formula	space group	system	method	remark	result
BeMgO<sub>2</sub>	I-42d, No. 122	-	r²SCAN+rVV10	-	shear modulus 74 GPa; Young's modulus 194 GPa
Ca3Cr2O7	I4/mmm	-	r²SCAN+U	-	bulk modulus 167 GPa
Al<sub>3</sub>Ca<sub>3</sub>CoCu<sub>2</sub>Sr<sub>3</sub>	Cm, No. 8	at p = 0.5 GPa	PET-OMat-S (machine-learned potential)	without LO-TO splitting	top optical phonon 307 cm-1
NaLi2InF6	R3	-	G0W0+BSE	-	binding energy of the lowest direct exciton 2.236 eV; energy of the lowest bright exciton 7.361 eV; refractive index at 589 nm with excitons 1.417